{"formula": "monoclinic BaO4Sn3", "sg": "P2_1/c", "xc": "r2SCAN+rVV10", "cell volume (Z = 4) [Å³]": 663.0, "volume per atom [Å³]": 20.72}
{"formula": "cubic BaZn", "sg": "Pm-3m", "xc": "DFT (PBEsol)", "cell volume [Å³]": 63.54, "number of formula units Z": 1}
{"formula": "NiWSiO6", "sg": "P1", "xc": "r2SCAN+U", "cell volume (Z = 8) [Å³]": 841.0}
{"formula": "VSn", "sg": "R-3m", "xc": "DFT (LDA)", "cell volume (hexagonal axes) [Å³]": 102.6, "number of atoms in the cell": 6, "volume per atom [Å³]": 17.10}
{"formula": "monoclinic As8GeSe8Sn7", "sg": "P2", "xc": "PET-OMat-S+D3(BJ) (machine-learned potential)", "cell volume [Å³]": 670.0, "number of formula units Z": 1}
{"formula": "Zr2AlSi3", "sg": "Amm2", "xc": "DFT (r2SCAN)", "cell volume (12 atoms) [Å³]": 205.1}
{"formula": "rhombohedral Ba4CaTe5", "sg": "R-3m", "xc": "hybrid DFT (HSE06)", "cell volume (hexagonal axes, 30 atoms) [Å³]": 1238}
{"formula": "ScGaBr6", "sg": "Fm-3m", "xc": "PET-MAD-S 1.6+D3(BJ) (machine-learned potential)", "cell volume (32 atoms) [Å³]": 1094, "volume per atom [Å³]": 34.18}
{"formula": "alpha-cristobalite silica", "sg": "P4_12_12", "xc": "DFT (LDA)", "cell volume [Å³]": 166.4, "number of atoms in the cell": 12}
{"formula": "TiNb2AlC2", "sg": "P63/mmc", "xc": "SOGGA", "cell volume (12 atoms) [Å³]": 152.8, "volume per atom [Å³]": 12.74}
{"formula": "In4PNSb2", "sg": "Amm2", "xc": "DFT (r2SCAN)", "cell volume [Å³]": 432.6, "number of formula units Z": 2, "volume per atom [Å³]": 27.04}
{"formula": "tetragonal CdN2Si", "sg": "I-4m2", "xc": "DFT (PBEsol)", "cell volume [Å³]": 149.8, "number of formula units Z": 2}
{"formula": "beta1-Cu3Al", "sg": "Fm-3m", "xc": "r2SCAN+SOC", "cell volume (16 atoms) [Å³]": 193.3}
{"formula": "rhombohedral As3BiGa5N", "sg": "R3m", "xc": "BEEF-vdW", "cell volume (hexagonal axes) [Å³]": 705.4, "number of formula units Z": 3}
{"formula": "monoclinic Au8Sn3", "sg": "C2/m", "xc": "DFT (PBEsol)", "cell volume [Å³]": 418.3, "number of formula units Z": 2, "volume per atom [Å³]": 19.01}
{"formula": "hexagonal Au5In", "sg": "P-62m", "xc": "DFT (r2SCAN)", "cell volume (Z = 1) [Å³]": 108.5}
{"formula": "rhombohedral CCr2Zn", "sg": "R-3m", "xc": "SevenNet-0 (machine-learned potential)", "cell volume (hexagonal axes) [Å³]": 141.3, "number of atoms in the cell": 12}
{"formula": "cubic LaZn3", "sg": "Pm-3m", "xc": "DFT (r2SCAN)", "cell volume (Z = 1) [Å³]": 87.60, "volume per atom [Å³]": 21.90}
{"formula": "tetragonal O6Sr2TiZr", "sg": "I4/m", "xc": "DFT (PBEsol)", "cell volume [Å³]": 255.2, "number of formula units Z": 2, "volume per atom [Å³]": 12.76}
{"formula": "cubic BaCoO6PbU", "sg": "F-43m", "xc": "DFT (PBEsol)", "cell volume (40 atoms) [Å³]": 552.8, "volume per atom [Å³]": 13.82}
{"formula": "Nd2NiO4", "sg": "Fmmm", "xc": "CHGNet 0.3.0 (machine-learned potential)", "cell volume (Z = 4) [Å³]": 369.5}
{"formula": "AuInHfF6", "sg": "Cmme", "xc": "DFT (r2SCAN)", "cell volume [Å³]": 600.1, "number of formula units Z": 4}
{"formula": "tetragonal PScSr", "sg": "P4/nmm", "xc": "DFT (r2SCAN)", "cell volume (Z = 2) [Å³]": 171.9}
{"formula": "orthorhombic Ge4La3Pt4", "sg": "Immm", "xc": "DFT (r2SCAN)", "cell volume (Z = 2) [Å³]": 449.9}
{"formula": "tetragonal barium orthogermanate", "sg": "I4/mmm", "xc": "rigid-ion Morse (force field)", "cell volume [Å³]": 204.9, "number of atoms in the cell": 14}
{"formula": "BaSr3Cd4Bi4S2", "sg": "Amm2", "xc": "DFT (r2SCAN)", "cell volume (28 atoms) [Å³]": 902.0}
{"formula": "BaCa3S4", "sg": "Cmmm", "xc": "PET-OMat-S (machine-learned potential)", "cell volume [Å³]": 415.4, "number of formula units Z": 2, "volume per atom [Å³]": 25.96}
{"formula": "Na4Li3Ag2Mg3Te8", "sg": "P3m1", "xc": "DFT (r2SCAN)", "cell volume (Z = 1) [Å³]": 559.0, "volume per atom [Å³]": 27.95}
{"formula": "tetragonal Mn2NiSi3Y2", "sg": "P4/nmm", "xc": "DFT (PBEsol)", "cell volume [Å³]": 254.9, "number of atoms in the cell": 16}
{"formula": "body-centered cubic lithium", "xc": "DFT (LDA)", "cell volume [Å³]": 38.34, "number of atoms in the cell": 2, "volume per atom [Å³]": 19.17}
{"formula": "hexagonal AlBiO3", "sg": "P6_3/mmc", "xc": "PET-OMat-S (machine-learned potential)", "cell volume [Å³]": 131.5, "number of formula units Z": 2}
{"formula": "tetragonal AuSc2", "sg": "I4/mmm", "xc": "DFT (r2SCAN)", "cell volume (6 atoms) [Å³]": 130.1}